Computed values

Calculations on Sr2WO4 (I4/mmm) ((100)-plane biaxial strain: +2%) with DFT (r2SCAN) yield a strain normal to the (100) plane of -1.736 %.